DFT results

When LaSr3B24 in #65 is calculated with r²SCAN, the average net Bader charge per Sr atom is 1.52 e, the average net Bader charge per La atom is 1.86 e and the average net Bader charge per B atom is -0.27 e.
When Mn12U2P7 in #174 is calculated with r²SCAN, the average net Bader charge per U atom is 1.43 e, the average net Bader charge per Mn atom is 0.57 e and the average net Bader charge per P atom is -1.39 e.
When AlCo2Sc3 in #123 is calculated with r²SCAN, the average net Bader charge per Sc atom is 1.41 e, the average net Bader charge per Co atom is -1.54 e and the average net Bader charge per Al atom is -1.14 e.
When C8H5Cl2NO2S4 in #2 is calculated with r2SCAN+rVV10, the average net Bader charge per C atom is 0.39 e, the average net Bader charge per H atom is 0.02 e, the average net Bader charge per O atom is -1.20 e, the average net Bader charge per N atom is -1.22 e, the average net Bader charge per S atom is 0.16 e and the average net Bader charge per Cl atom is -0.12 e.
When VEuNaO4 in #63 is calculated with r²SCAN, the average net Bader charge per Na atom is 0.89 e, the average net Bader charge per Eu atom is 1.77 e, the average net Bader charge per V atom is 2.19 e and the average net Bader charge per O atom is -1.21 e.
We ran r²SCAN on Mg3Al4Ge2 in P-62m and found that its average net Bader charge per Mg atom is 1.57 e, its average net Bader charge per Al atom is 0.13 e and its average net Bader charge per Ge atom is -2.62 e.
We ran r²SCAN on Pd8AsTe2 in C2/m and found that its average net Bader charge per Pd atom is -0.10 e, its average net Bader charge per As atom is 0.16 e and its average net Bader charge per Te atom is 0.30 e.
When C10H20O2Si in P-1 is calculated with r2SCAN+rVV10, the average net Bader charge per H atom is 0.06 e, the average net Bader charge per Si atom is 3.12 e, the average net Bader charge per C atom is -0.14 e and the average net Bader charge per O atom is -1.48 e.